When FeO4Rb3 in I4/mmm, #139 is calculated with PBEsol (remark: doubtful), the harmonic average of the effective mass of holes over crystal directions is 2.249 m_e. We ran PBEsol on CsNaZnS2 in C2/c (+3% uniaxial strain along [100], other dimensions held) and found that its harmonic average of the effective mass of holes over crystal directions is 0.798 m_e, its E_strained − E_unstrained is 2.166 meV per atom and its uniaxial stress (+ tensile, − compressive) is 1.058 GPa. We ran r2SCAN+rVV10 on HgSe3Zn2 in P1, #1 and found that its harmonic average of the effective mass of holes over crystal directions is 0.480 m_e. When AsBGaP in R3m, #160 is calculated with PBEsol, the harmonic average of the effective mass of holes over crystal directions is 0.218 m_e, the Hill shear modulus is 74.27 GPa, the E_VRH is 179.5 GPa, the second-order elastic constant C11 is 202.8 GPa and the second-order elastic constant C12 is 49.11 GPa. We ran r²SCAN on α-Zn2V2O7 in C2/c (at 1.5 GPa) and found that its harmonic average of the effective mass of holes over crystal directions is 1.981 m_e. We ran TASK on Ba4Hg2BiAsSb2 in Pm and found that its harmonic average of the effective mass of holes over crystal directions is 0.363 m_e.